First-principles data

1. cubic Hf6Zn23Si (Fm-3m): r²SCAN volume per atom 15 Å3/atom
2. monoclinic LiHgZn3InS6 (Pm), start: r²SCAN, carriers: electrons: G₀W₀@r2SCAN, with spin-orbit coupling where it matters, at 300 K m*_DOS (electrons, G0W0) 0.20 m₀
3. SrLaAgSe3 (Pnma): r2SCAN+rVV10 Pugh ratio (K/G) 1.94, speed of longitudinal sound waves 3.67 km s⁻¹, transverse acoustic velocity 2.03 km s⁻¹, average acoustic velocity 2.26 km s⁻¹, characteristic Debye temperature Θ 223 K, κL,min 0.47 W m-1 K-1
4. rhombohedral Sr7CaPd2O12 (R32), at a temperature of 600 K: r²SCAN κL along a 2.0 W m-1 K-1, κL,b 2.0 W m-1 K-1, phonon thermal conductivity parallel to c 2.6 W m-1 K-1
5. La3B2C2N2 (C2/m): HSE06 density of states within about 0.2 eV of the Fermi energy 0.175 states/eV per atom
6. rhombohedral BaPu(BO3)2 (R-3): r2SCAN+U volume magnetization μ0M 0.32 T
7. orthorhombic LiAlB14 (Imma), mobile holes (h⁺): HSE06+SOC maximum PF/τ at 300 K with a Seebeck coefficient of at least 100 μV/K in magnitude 14 ×10¹⁰ W/(m K² s)
8. NbOCl2 (C2/m): r2SCAN+rVV10 Nb 4d electron count per atom (filled states) 3.1, normalized first moment of the occupied Nb 4d projected density of states about the VBM -3.46 eV, O 2p electron count per atom (filled states) 4.8, normalized first moment of the occupied O 2p projected density of states about the VBM -3.79 eV, Cl 3p electron count per atom (filled states) 5.3, normalized first moment of the occupied Cl 3p projected density of states about the VBM -3.51 eV